Os4Rh5 in I4/mmm by PET-OMat-S (machine-learned potential) -> unit cell volume 255.7 Å³, number of atoms in the cell 18
rock-salt LiBr by r²SCAN -> cell volume (8 atoms) 164.6 Å³
LiC in Immm by r²SCAN -> unit-cell volume (8 atoms) 92.80 Å³
ZnCoFe4O8 in R3m by r2SCAN+U -> unit cell volume (hexagonal axes, 42 atoms) 449.8 Å³
corundum-type Mg4Ta2O9 in P-3c1 by revPBE+D3 -> cell volume V 324.6 Å³, number of atoms in the cell 30
Ni3Fe4 in I4/mmm by MEAM (force field) -> unit cell volume (14 atoms) 162.0 Å³
Ag3Al4 in C2/m by EAM (force field) (remark: doubtful: it relaxed to a cell whose proportions differ from the given one's by over 8%) -> unit cell volume (14 atoms) 233.3 Å³
Ga2AlP2Sb in P3m1 by GGA-PBE -> unit-cell volume 142.0 Å³, number of formula units Z 1
CaB2SnO6 in R-3 by GGA-PBEsol -> cell volume (hexagonal axes) 330.8 Å³, number of formula units Z 3
Cu2ZnSnO4 in P4mm by LDA -> unit cell volume 101.7 Å³, number of atoms in the cell 8, volume per atom 12.72 Å³
Ti2Ir in I4/mcm by HSE -> cell volume V 202.2 Å³, number of atoms in the cell 12, volume per atom 16.85 Å³
Cd2Hg4Se5S in P1 by SOGGA11 -> conventional cell volume (Z = 1) 379.4 Å³
SnBiSe3 in R-3 by vdW-DF2 -> unit cell volume (hexagonal axes) 1005 Å³, number of atoms in the cell 30, volume per atom 33.51 Å³
NiIr in Imma by GGA-PBE -> volume of the conventional unit cell 206.3 Å³, number of formula units Z 8
WMoN in Imma by HSE -> unit-cell volume 143.4 Å³, number of formula units Z 4
Sc8As2Se5S in Immm by GGA-PBEsol -> unit cell volume 622.2 Å³, number of formula units Z 2, volume per atom 19.44 Å³